At the PET-MAD-S 1.6 (machine-learned potential) level, monoclinic C1 N3 Ti8 in P2/m shows a unit-cell volume of 149.9 Å³ and a number of atoms in the cell of 12.
According to DFT-PBEsol, monoclinic Hg1 Na2 S1 Se3 Sn1 in Cm has a unit-cell volume of 426.7 Å³ and a number of formula units Z of 2.